DFT results

C10H14N2O4S (P-1) was studied in r²SCAN+rVV10, where its zz component of the S electric-field-gradient tensor in its principal axis system equals 17.2 ×10²¹ V/m², its η of the EFG at S equals 0.62, its abs(C_Q) for S equals 28.9 MHz and its maximum sulfur nuclear quadrupole resonance (NQR) frequency equals 15.3 MHz.